Computed values

GdRu₂B₂ (space group Fddd) was studied in r2SCAN meta-GGA, where its highest phonon frequency equals 780 cm-1, its mean phonon frequency equals 306 cm-1, its Debye temperature of the mean phonon frequency equals 586 K, its widest phonon gap equals 119 cm-1, its zero point energy equals 56.8 meV/atom and its isochoric specific heat at 298 K equals 0.264 J/(g K). Ba₂ZnAs₂ (space group Cmc2₁) was studied in r²SCAN+rVV10, where its elastic constant (C11) equals 91.7 GPa, its elastic constant (C12) equals 25.2 GPa, its elastic constant (C13) equals 20.4 GPa, its elastic constant (C22) equals 47.6 GPa, its elastic constant (C23) equals 28.2 GPa and its elastic constant (C33) equals 46.0 GPa. Within r2SCAN meta-GGA, TeSe₃O₉ (space group Cc) (remark: without LO-TO splitting) is found to have a top optical phonon of 953 cm⁻¹. Ag₃CuIn₄Te₈ (space group P4̄) was studied in r²SCAN+rVV10, where its field gradient Vzz (Cu) equals 0.82 ×10²¹ V/m², its field gradient's asymmetry (Cu) equals 0.00, its quadrupole coupling size (Cu) equals 4.38 MHz and its highest NQR line (Cu) equals 2.19 MHz.